Simulation summary

We ran r2SCAN+rVV10 on MnPS3 (R-3, No. 148) and found that its CV,m at 50 K is 24.0 J/(mol K), its CV,m at 100 K is 58.5 J/(mol K), its CV,m at 200 K is 92.5 J/(mol K), its CV,m at 298 K is 106.5 J/(mol K), its CV,m at 600 K is 119.5 J/(mol K) and its CV,m at 1000 K is 122.5 J/(mol K). When SrZn5 (P6/mmm) is calculated with r2SCAN, harmonic, the edge wavenumber ratio ν_high/ν_low for the first gap in the r2SCAN lattice vibration spectrum (1 in the absence of a gap) is 1, the E_ZPE (r2SCAN) is 22.7 meV atom⁻¹ and the phonon entropy at 298 K calculated with r2SCAN is 240.6 J/(mol K). When BaSrMo2O8 (I-4m2, No. 119) is calculated with DFT-r2SCAN, the vibrational contribution to the entropy at 50 K is 38 J/(mol K), the vibrational contribution to the entropy at 100 K is 108 J/(mol K), the vibrational contribution to the entropy at 200 K is 224 J/(mol K), the vibrational contribution to the entropy at 298 K is 310 J/(mol K), the vibrational contribution to the entropy at 600 K is 488 J/(mol K) and the vibrational contribution to the entropy at 1000 K is 632 J/(mol K). When Ba2AlNbO6 (Fm-3m, No. 225) is calculated with DFT-r2SCAN, the CV,m at 50 K is 26 J/(mol K), the CV,m at 100 K is 78 J/(mol K), the CV,m at 200 K is 158 J/(mol K), the CV,m at 298 K is 197 J/(mol K), the CV,m at 600 K is 234 J/(mol K) and the CV,m at 1000 K is 244 J/(mol K). We ran PET-OMAD-S (machine-learned potential) on YScP2 (R-3m) and found that its min. optical phonon freq. at Γ (imag. as negative) is 170.9 cm^-1, its mean coefficient of linear thermal expansion at T = 300 K is 10.54 10⁻⁶/K, its CTE perpendicular to c at 300 K is 11.45 10⁻⁶/K, its linear thermal expansion coefficient parallel to the c axis at 300 K is 8.712 10⁻⁶/K, its mode-averaged Grüneisen parameter at T = 300 K is 1.553 and its Cp(300 K) is 91.08 J/(mol K). When CaNiSi2O6 clinopyroxene is calculated with r2SCAN+U, the CV,m at 50 K is 15 J/(mol K), the CV,m at 100 K is 59 J/(mol K), the CV,m at 200 K is 127 J/(mol K), the CV,m at 298 K is 167 J/(mol K), the CV,m at 600 K is 219 J/(mol K) and the CV,m at 1000 K is 237 J/(mol K). When PrB2O4Cl (P-1) is calculated with DFT-r2SCAN, the vibrational contribution to the entropy at 50 K is 11.2 J/(mol K), the vibrational contribution to the entropy at 100 K is 40.8 J/(mol K), the vibrational contribution to the entropy at 200 K is 98.4 J/(mol K), the vibrational contribution to the entropy at 298 K is 144.0 J/(mol K), the vibrational contribution to the entropy at 600 K is 248.0 J/(mol K) and the vibrational contribution to the entropy at 1000 K is 338.4 J/(mol K). We ran DFT-r2SCAN on VRu2Zn (Fm-3m, No. 225) and found that its energy above the convex hull is 20 meV atom⁻¹, its cohesive energy (E_coh) is 4.97 eV atom⁻¹, its density of states at the Fermi energy is 0.84 per eV per atom, its band value of the electronic specific heat coefficient is 7.88 mJ/(mol K²) and its calculated density is 9.98 g/cc.